Calculated properties

Formula	Symmetry	Method	Result
Zr5AlSb3	P63/mcm	r2SCAN	average second-order on-site IFC of Zr atoms 152 N/m; average second-order on-site IFC of Al atoms 155 N/m; average second-order on-site IFC of Sb atoms 145 N/m
C11H9ClN2	P-1	r2SCAN+rVV10	hole effective mass at 18° from the b axis 2.6 m0; hole effective mass at 17° from the a axis 3.2 m0